Task: estimate the PET-OMat-S (machine-learned potential) result for TaNb3AsBi3 (Pmm2, No. 25) (remark: without LO-TO splitting).
Answer: highest zone-center phonon frequency 233 cm⁻¹

Task: estimate the PET-MAD-S 1.6 (machine-learned potential) result for Ti2TaIr (P42/mmc, No. 131) (remark: without LO-TO splitting).
Answer: highest zone-center phonon frequency 302 cm⁻¹